Simulation summary

Compound & Space group & Case & Theory & Complexity factor with 10²⁰ electrons per cm³ at 300 K & Complexity factor with 10²⁰ holes per cm³ at 300 K & Ratio of the best axis's peak power factor with holes at 300 K to the worst axis's at that doping & Two-signed Seebeck coefficient at 300 K [μV/K] \\
\hline
CuSrN & P4$_2$/mmc, #131 & temperature: 300, doping: 20 & r2SCAN & 0.7 & 2.4 & 7.3 & 0 \\